Computed values

Calculations on MgCdS2 (R32) with HSE06 yield a unit cell volume (hexagonal axes, 36 atoms) of 1067 Å³ and a volume per atom of 29.64 Å³.
With PBEsol, we obtain for monoclinic Fe2Ni5 (C2/m) a unit cell volume of 148.5 Å³, a number of formula units Z of 2 and a volume per atom of 10.61 Å³.
With optB88-vdW, we obtain for ferruccite (sodium fluoroborate) a unit cell volume (24 atoms) of 289.5 Å³.
Calculations on NdCuGa3 (I4mm) with MACE-MPA-0 (machine-learned potential) yield a unit cell volume (Z = 2) of 188.6 Å³.
With rev-vdW-DF2, we obtain for GaB3N2As2 (R3m) a unit cell volume (hexagonal axes) of 274.8 Å³ and a number of formula units Z of 3.
With r2SCAN, we obtain for trigonal Ta2VN3 (P3) a unit cell volume of 129.5 Å³ and a number of atoms in the cell of 12.
Calculations on cubic MgYCu4 (F-43m) with SevenNet-l3i5 (machine-learned potential) yield a unit cell volume of 376.7 Å³, a number of atoms in the cell of 24 and a volume per atom of 15.69 Å³.
Calculations on phenacite-type zinc germanate with r²SCAN+D4 yield a unit cell volume (hexagonal axes, 126 atoms) of 1659 Å³.
Calculations on hcp Cu (P63/mmc) with MEAM (force field) yield a unit cell volume (2 atoms) of 23.61 Å³ and a volume per atom of 11.81 Å³.
Calculations on tetragonal PbSnO3 (lead metastannate) (P4mm) with PBEsol yield a unit cell volume (5 atoms) of 68.91 Å³.
With PET-OMat-S (machine-learned potential), we obtain for tetragonal Mn3FePt4 (P4/mmm) (remark: not the ground state) a unit cell volume of 117.5 Å³, a number of formula units Z of 1 and a volume per atom of 14.69 Å³.
With r2SCAN, we obtain for tetragonal CrNbO4 (chromium niobate) (I4_1md) a unit cell volume of 260.6 Å³ and a number of formula units Z of 4.